{"formula": "SbInO3", "sg": "R3c", "xc": "DFT (PBEsol)", "ω_max(Γ) of the simulation cell [cm⁻¹]": 654.0}
{"formula": "TiCoNiZn", "sg": "F222", "xc": "DFT (r2SCAN)", "ω_max(Γ) of the simulation cell [cm⁻¹]": 310.6}
{"formula": "Ag3AuCu2Ga4", "sg": "Amm2", "xc": "PET-OMat-S (machine-learned potential)", "ω_max(Γ) of the simulation cell [cm⁻¹]": 200.5}
{"formula": "TiZrGe", "sg": "P4/nmm", "xc": "PET-MAD-S 1.6 (machine-learned potential)", "ω_max(Γ) of the simulation cell [cm⁻¹]": 270.1}